Computed values

According to DFT-r2SCAN, URuSi (Pnma) has a volume of the unit cell (12 atoms) of 206.2 Å³.
According to DFT-r2SCAN, Pb2SnSeTe2 (Cm) (remark: doubtful: the cells may differ in a second way, such as a distortion that only some of them made, so their differences needn't come from the stated change) has a volume of the unit cell of 386.1 Å³ and a number of formula units Z of 2.
According to N12, Sb2O2Se (I4/mmm) has a volume of the unit cell of 163.6 Å³, a number of formula units Z of 2 and a volume per atom of 16.36 Å³.
According to DFT (LDA), GaBP2 (R3m) has a volume of the unit cell (hexagonal axes) of 184.0 Å³ and a number of formula units Z of 3.
At the MACE-MPA-0 (machine-learned potential) level, Ba2InSbS5 (Cmc21) shows a volume of the unit cell (Z = 4) of 1007 Å³.
At the DFT-r2SCAN level, Na2ScInS4 (P2/m) shows a volume of the unit cell of 164.8 Å³, a number of formula units Z of 1 and a volume per atom of 20.60 Å³.
At the DFT-PBEsol level, PbMg5S2Se4 (Cm) shows a volume of the unit cell (Z = 2) of 638.0 Å³.
According to PBEsol+D3(BJ)-ATM, U2SbN2 (I4/mmm) has a volume of the unit cell (10 atoms) of 171.0 Å³ and a volume per atom of 17.10 Å³.
According to DFT-r2SCAN, CuTiMoO6 (C2) has a volume of the unit cell of 403.2 Å³ and a number of formula units Z of 4.
At the DFT-r2SCAN level, KIOF4 (P2_1/m) shows a volume of the unit cell (14 atoms) of 278.2 Å³ and a volume per atom of 19.87 Å³.
According to rev-vdW-DF2, titanium niobium molybdenum telluride (TiNb4Mo3Te) (P4/nmm) has a volume of the unit cell of 321.1 Å³, a number of formula units Z of 2 and a volume per atom of 17.84 Å³.
According to PET-OMat-S (machine-learned potential), MnP-type PdGe (Pnma) has a volume of the unit cell (Z = 4) of 133.0 Å³.